According to r2SCAN, GaAl$_{4}$ (space group I4/mmm, #139) has an absorption cross section per particle volume (C$_{abs}$/V) for a small sphere immersed in water, 400 to 700 nm of 2.3 μm²/μm³ and an absorption cross section per particle volume (C$_{abs}$/V) for a small sphere immersed in water, 700 to 1350 nm of 0.95 μm²/μm³.